{"formula": "KTeF5", "sg": "Pbcm", "xc": "r2SCAN", "magnetic moment [μB/formula unit]": 0.00}
{"formula": "rhombohedral FeO6RbSe2", "sg": "R-3", "xc": "r²SCAN+U+rVV10", "net moment [μB/formula unit]": 0.00}
{"formula": "monoclinic CuNiPt6", "sg": "C2/m", "xc": "r2SCAN", "total magnetic moment [μB per formula unit]": 2.79}
{"formula": "tetragonal thulium nickel borocarbide", "sg": "I4/mmm", "xc": "rVV10", "remark": "4f moments left out", "M_tot per f.u. [Bohr magnetons]": 0.00}
{"formula": "SmSI", "sg": "Pmmn", "xc": "PBE", "remark": "4f moments left out", "net magnetic moment [μB per formula unit]": 0.00}
{"formula": "rhombohedral CsScSe2", "sg": "R-3m", "xc": "r²SCAN+rVV10", "net magnetic moment [μB per formula unit]": 0.00}
{"formula": "orthorhombic Fe2Ru5Si", "sg": "Pbam", "xc": "HSE06", "remark": "not the ground state", "total magnetic moment [μB per formula unit]": 5.72}
{"formula": "trigonal Be2CrN4Sr", "sg": "P31c", "xc": "r2SCAN", "net moment per formula unit [μB]": 0.00}
{"formula": "LaCr3O6", "sg": "Pnma", "xc": "r²SCAN+U", "magnetic moment [μB per formula unit]": 0.00}
{"formula": "orthorhombic CsH2P", "sg": "Amm2", "xc": "r2SCAN", "magnetic moment [μB/formula unit]": 0.00}
{"formula": "Hf5NiAs3", "sg": "P63/mcm", "xc": "r2SCAN", "total magnetic moment per formula unit [μB]": 0.00}
{"formula": "orthorhombic Ni5Si3Th", "sg": "Cmcm", "xc": "r2SCAN", "total magnetic moment [μB per formula unit]": 0.00}
{"formula": "K4PbO4", "sg": "P-1", "xc": "r2SCAN", "total spin moment [μB/formula unit]": 0.00}
{"formula": "tetragonal CrN2Zr", "sg": "P4/mmm", "xc": "PBE", "remark": "another spin order may be lower", "total spin moment [μB/formula unit]": 3.03}
{"formula": "triclinic O17V7Zn", "sg": "P-1", "xc": "r²SCAN+U", "remark": "the magnetic order is undecided", "magnetic moment [μB/formula unit]": 3.0}
{"formula": "SrNi9P5", "sg": "P63/mmc", "xc": "r2SCAN", "magnetic moment [μB/formula unit]": 0.00}
{"formula": "orthorhombic O6Pb2RuZr", "sg": "Amm2", "xc": "PBEsol", "remark": "another spin order may be lower", "net moment [μB/formula unit]": 1.40}
{"formula": "monoclinic Na2Mn2(C2O4)(SO3)2·2H2O", "sg": "C2/c", "xc": "r²SCAN+U+rVV10", "net magnetic moment [μB per formula unit]": 0.00}
{"formula": "BaNi2Zn9", "sg": "I41/amd", "xc": "r2SCAN", "total magnetic moment [μB per formula unit]": 0.00}
{"formula": "Co5Ge2Si3", "sg": "C2/m", "xc": "LDA", "remark": "another spin order may be lower", "net magnetic moment [μB per formula unit]": 1.43}
{"formula": "hexagonal B6C15Li2N3", "sg": "P-62m", "xc": "r2SCAN", "magnetic moment per formula unit [μB]": 0.00}
{"formula": "MnCoF4", "sg": "Cmmm", "xc": "PBEsol", "remark": "not the ground state", "total spin moment [μB/formula unit]": 7.99}
{"formula": "orthorhombic S6Si2Sn", "sg": "Fdd2", "xc": "r²SCAN+rVV10", "total spin moment per formula unit [μB]": 0.00}
{"formula": "trigonal As2Bi4Se3", "sg": "P-3m1", "xc": "optB86b-vdW", "total spin moment [μB per formula unit]": 0.00}
{"formula": "rhombohedral AgBr6CuIr", "sg": "R3", "xc": "rVV10", "remark": "doubtful: the smearing may have much effect on the result; another spin order may be lower", "net magnetic moment [μB per formula unit]": 0.89}
{"formula": "tetragonal BC4Y", "sg": "I4_1/amd", "xc": "r2SCAN", "total magnetic moment [μB/formula unit]": 0.00}
{"formula": "orthorhombic AgCoCuNi", "sg": "Pmm2", "xc": "MS-B86bl", "remark": "another spin order may be lower", "total spin moment [μB/formula unit]": 2.53}
{"formula": "monoclinic Ag2Cl8Cu3", "sg": "C2/m", "xc": "r²SCAN+U", "net moment per formula unit [μB]": 0.00}
{"formula": "rhombohedral Ag17Ba2", "sg": "R-3m", "xc": "r²SCAN+rVV10", "magnetic moment [μB/formula unit]": 0.00}
{"formula": "VRuRh6Ir", "sg": "Cmmm", "xc": "r2SCAN", "total magnetic moment [μB/formula unit]": 0.00}
{"formula": "orthorhombic Hg5Mg6", "sg": "Ibam", "xc": "r2SCAN", "M_tot per f.u. [Bohr magnetons]": 0.00}
{"formula": "BN", "sg": "R3m", "xc": "HSE06", "net magnetic moment [μB per formula unit]": 0.00}